First-principles data

Pt6AgZn in P4/mmm / r2SCAN / L* 87 / redness (a*) 2 / colour coordinate b* 3 / chroma C* 4
AuSn₄Sb in No. 63 / r2SCAN / L* 92 / redness (a*) 0.00 / colour coordinate b* 3 / chroma C* 3
Mg₁₄ZnAlO₁₆ in No. 47 / r2SCAN / L* 28 / redness (a*) 28 / colour coordinate b* 6 / chroma C* 29
ZnAs in P-1 / r2SCAN / L* 71 / redness (a*) -1 / colour coordinate b* -1 / chroma C* 1
K8Au2OSe in Cmmm / r2SCAN / L* 49 / redness (a*) -11 / colour coordinate b* -8 / chroma C* 13
Mo₂SbSe₂ in No. 11 / r2SCAN / L* 72 / redness (a*) -1 / colour coordinate b* -2 / chroma C* 2
SnBiP₂ in No. 166 / r2SCAN / L* 91 / redness (a*) 0.00 / colour coordinate b* -2 / chroma C* 2
CaAgO₂ in No. 12 / r2SCAN / L* 67 / redness (a*) 6 / colour coordinate b* 12 / chroma C* 14
InGa₈ in No. 139 / r2SCAN / L* 97 / redness (a*) 0.00 / colour coordinate b* 0.00 / chroma C* 0.00
MgIn4Ga in Pmmm / r2SCAN / L* 95 / redness (a*) 0.00 / colour coordinate b* 0.00 / chroma C* 0.00
BaMg₄Au₄ in No. 137 / r2SCAN / L* 87 / redness (a*) 0.00 / colour coordinate b* 5 / chroma C* 5
InSn₄Te₅ in No. 166 / r2SCAN+rVV10 / L* 88 / redness (a*) 0.00 / colour coordinate b* 5 / chroma C* 5
Ca₃Ag₄Si₄ in No. 71 / r2SCAN / L* 71 / redness (a*) 1 / colour coordinate b* 4 / chroma C* 4
MgHf₄Zr₅ in No. 123 / r2SCAN / L* 80 / redness (a*) 2 / colour coordinate b* 5 / chroma C* 5
Ni5Zn2GeB2 in P4/mbm / r2SCAN / L* 77 / redness (a*) 1 / colour coordinate b* 8 / chroma C* 8
Sr₆RhPt in No. 163 / r2SCAN / L* 77 / redness (a*) 4 / colour coordinate b* 6 / chroma C* 7